When wurtzite InN [P63mc] is calculated with PBEsol, the conventional cell volume is 61.99 Å³, the number of formula units Z is 2 and the volume per atom is 15.50 Å³.